DFT results

[r2SCAN meta-GGA] Cs2Th(AsO4)2 (space group I41/amd): calculated Eg^dir (with SOC) = 4.43 eV
[HSE06 hybrid DFT] trigonal Mg2Na2Si2O7 (space group P-31m, trigonal) (remark: doubtful: two programs disagree under PBEsol): lowest zone-center optical phonon frequency (negative if imaginary) = -28.99 cm⁻¹
[r2SCAN meta-GGA] Mg2Ru5GaSi2 (space group P4/mbm): formation energy = -0.36 eV per atom
[PBEsol+DMFT] tetragonal InFeHf2 (space group P4/mmm, tetragonal): maximum long-time d-shell magnetic moment in the paramagnetic phase = 0.355 μB, max. d-shell μ_inst = 1.713 μB, quasiparticle mass enhancement 1/Z = 1.185
[r2SCAN+rVV10] Ca3InBi2N (space group Immm): partial DOS of Ca 3d states at EF per eV and Ca atom = 0.025, partial DOS of In 5s states at EF per eV and In atom = 0.085, partial DOS of In 5p states at EF per eV and In atom = 0.016, partial DOS of Bi 6s states at EF per eV and Bi atom = 0.001, partial DOS of Bi 6p states at EF per eV and Bi atom = 0.19, partial DOS of N 2p states at EF per eV and N atom = 0.070
[r2SCAN meta-GGA] cubic BiGa4In (space group F-43m, cubic): unscreened Drude ħω_p = 9.62 eV, position of the lowest plasmon resonance = 12.90 eV, −Re(ε)/Im(ε) at a wavelength of 633 nm = 2.6, percentage of solar radiation absorbed by an opaque slab = 10 %, luminous transmittance T_lum for a 10 nm thin film = 10 %, mean ε2 over 800–2500 nm (interband only, no Drude term) = 97
[r2SCAN with HSE06 band edges] orthorhombic GaBaF5 (space group P2_12_12_1, orthorhombic), Mg_Ga (remark: further charges may be stable): trap level Et − Ev (0/-1) = 3.10 eV, trap depth Ec − Et (0/-1) = 5.44 eV
[r2SCAN+rVV10] orthorhombic HgY4Se2 (space group Cmcm, orthorhombic), (023)-oriented surface: γ_surf = 1.05 J/m^2
[DD-RSH-CAM] monoclinic C6H12 (space group P2_1/c, monoclinic), at 2 GPa: calculated minimum direct band gap = 10.83 eV
[r2SCAN meta-GGA] monoclinic IrBa2Ge2 (space group C2/m, monoclinic): elastic stiffness constant C46 = 3.2 GPa
[HSE06, on the structure from r2SCAN, of the electrons alone, at long wavelengths] tetragonal VNbO4 (space group I4_1md, tetragonal): refractive index anisotropy (Δn) = 0.020, refractive index n = 2.394
[r2SCAN meta-GGA] tetragonal Ni2DyP2 (space group I4/mmm, tetragonal), (101)-oriented surface, terminated by P over Ni: work function = 4.95 eV